Co2IrSi3 (space group P4/mmm) by PBEsol+DMFT => Sommerfeld coefficient 14.904 mJ/(mol K²)
Rb₂MoI₄Br₂ (space group No. 139) by PBEsol+DMFT => Sommerfeld coefficient 75.258 mJ/(mol K²)